Calculated properties

| compound | symmetry | case | functional | remark | result | expt. |
|---|---|---|---|---|---|---|
| Pb3Zn2S5 | No. 119 | - | r2SCAN | - | photon energy at which the absorption coefficient reaches 10 μm⁻¹ 2.191 eV; reflectivity R(λ = 589 nm) 29.79 %; index of refraction n for 589 nm light 3.359; extinction coefficient at 589 nm 0.370; index of refraction n for 193 nm light 1.413; extinction coefficient at 193 nm 1.870 | - |
| HfGeO4 | No. 65 | (100)-plane biaxial strain: -3.6%, cell clamped out of plane | r2SCANh | - | photon energy at which the absorption coefficient reaches 10 μm⁻¹ 6.679 eV; reflectivity R(λ = 589 nm) 10.94 %; index of refraction n for 589 nm light 1.988; extinction coefficient at 589 nm 0.000; index of refraction n for 193 nm light 2.339; extinction coefficient at 193 nm 0.130 | - |
| LuGaCl6 | No. 5 | - | r2SCAN+D3(BJ) | - | photon energy at which the absorption coefficient reaches 10 μm⁻¹ 4.462 eV; reflectivity R(λ = 589 nm) 9.781 %; index of refraction n for 589 nm light 1.910; extinction coefficient at 589 nm 0.000; index of refraction n for 193 nm light 2.556; extinction coefficient at 193 nm 0.320 | - |
| C6H4N2O4 | No. 14 | - | HISS | - | photon energy at which the absorption coefficient reaches 10 μm⁻¹ 3.699 eV; reflectivity R(λ = 589 nm) 10.73 %; index of refraction n for 589 nm light 1.974; extinction coefficient at 589 nm 0.000; index of refraction n for 193 nm light 1.533; extinction coefficient at 193 nm 1.111 | - |
| Ta2O5 | No. 12 | under an applied pressure of 6 GPa | HSE06 | - | photon energy at which the absorption coefficient reaches 10 μm⁻¹ 4.712 eV; reflectivity R(λ = 589 nm) 12.81 %; index of refraction n for 589 nm light 2.115; extinction coefficient at 589 nm 0.000; index of refraction n for 193 nm light 2.307; extinction coefficient at 193 nm 0.897 | Ta2O5 (phase not stated) at ambient pressure: refractive index 2.24 (single crystal, at 514.5 nm) |
| Ca4Zr3O10 | No. 139 | lattice fixed to that of Sr4Zr3O10 | RS-DDH | - | photon energy at which the absorption coefficient reaches 10 μm⁻¹ 6.426 eV; reflectivity R(λ = 589 nm) 9.677 %; index of refraction n for 589 nm light 1.903; extinction coefficient at 589 nm 0.000; index of refraction n for 193 nm light 2.629; extinction coefficient at 193 nm 0.143 | - |
| ordered Ba0.5Ca0.5Mg2Sb2 | No. 65 | SL with (m, n) = (1, 1) | HSE06 | - | photon energy at which the absorption coefficient reaches 10 μm⁻¹ 2.044 eV; reflectivity R(λ = 589 nm) 41.50 %; index of refraction n for 589 nm light 4.534; extinction coefficient at 589 nm 0.614; index of refraction n for 193 nm light 0.987; extinction coefficient at 193 nm 2.194 | - |
| andalusite (Al2SiO5) | - | under an applied pressure of 4 GPa | PBEsol | - | photon energy at which the absorption coefficient reaches 10 μm⁻¹ 7.014 eV; reflectivity R(λ = 589 nm) 6.840 %; index of refraction n for 589 nm light 1.708; extinction coefficient at 589 nm 0.000; index of refraction n for 193 nm light 1.963; extinction coefficient at 193 nm 0.086 | Al2SiO5 (andalusite, Pnnm) at ambient pressure: refractive index 1.638 (single crystal, at 589 nm, mean of principal indices) |
| Cu2B2S3Se | Pc | +3% uniaxial strain along [100], other dimensions held | PBEsol | - | photon energy at which the absorption coefficient reaches 10 μm⁻¹ 2.657 eV; reflectivity R(λ = 589 nm) 31.30 %; index of refraction n for 589 nm light 3.539; extinction coefficient at 589 nm 0.037; index of refraction n for 193 nm light 2.751; extinction coefficient at 193 nm 1.717 | - |
| ZrCuSiAs-type LaZnAsO | - | - | DD-r2SCANH | - | photon energy at which the absorption coefficient reaches 10 μm⁻¹ 3.125 eV; reflectivity R(λ = 589 nm) 27.46 %; index of refraction n for 589 nm light 3.202; extinction coefficient at 589 nm 0.002; index of refraction n for 193 nm light 1.668; extinction coefficient at 193 nm 2.113 | - |
| CuAlBr4 | No. 5 | - | r2SCAN | - | photon energy at which the absorption coefficient reaches 10 μm⁻¹ 4.398 eV; reflectivity R(λ = 589 nm) 10.41 %; index of refraction n for 589 nm light 1.953; extinction coefficient at 589 nm 0.000; index of refraction n for 193 nm light 2.339; extinction coefficient at 193 nm 0.490 | - |
| Sn3PbO8 | Pm | -1% biaxial strain in the (001) plane | HSE06 | - | photon energy at which the absorption coefficient reaches 10 μm⁻¹ 3.323 eV; reflectivity R(λ = 589 nm) 14.66 %; index of refraction n for 589 nm light 2.241; extinction coefficient at 589 nm 0.006; index of refraction n for 193 nm light 2.125; extinction coefficient at 193 nm 0.606 | - |
| PbS | No. 139 | - | HSE06 | doubtful | photon energy at which the absorption coefficient reaches 10 μm⁻¹ 1.369 eV; extinction coefficient at 589 nm 1.015 | - |
| YSeCl | No. 59 | - | HSE06+D3 | - | photon energy at which the absorption coefficient reaches 10 μm⁻¹ 4.003 eV; reflectivity R(λ = 589 nm) 14.10 %; index of refraction n for 589 nm light 2.203; extinction coefficient at 589 nm 0.000; index of refraction n for 193 nm light 2.193; extinction coefficient at 193 nm 0.965 | - |
| Sn3HfS3Se5 | No. 156 | +2% (0001) biaxial strain | r2SCAN+rVV10 | - | photon energy at which the absorption coefficient reaches 10 μm⁻¹ 2.015 eV; reflectivity R(λ = 589 nm) 33.05 %; index of refraction n for 589 nm light 3.606; index of refraction n for 193 nm light 2.032; extinction coefficient at 193 nm 2.458 | - |
| K3Ag3SbAs | No. 160 | under an applied pressure of 4.5 GPa | GW (G0W0@HSE06) | - | photon energy at which the absorption coefficient reaches 10 μm⁻¹ 2.207 eV; reflectivity R(λ = 589 nm) 33.04 %; index of refraction n for 589 nm light 3.666; extinction coefficient at 589 nm 0.356; index of refraction n for 193 nm light 1.259; extinction coefficient at 193 nm 1.552 | - |
| ZnGa2S2TeSe | No. 1 | uniaxial strain ∥ [001]: +1.6%, transverse dimensions constant | PBEsol | - | photon energy at which the absorption coefficient reaches 10 μm⁻¹ 2.293 eV; reflectivity R(λ = 589 nm) 30.88 %; index of refraction n for 589 nm light 3.482; extinction coefficient at 589 nm 0.245; index of refraction n for 193 nm light 1.810; extinction coefficient at 193 nm 2.228 | - |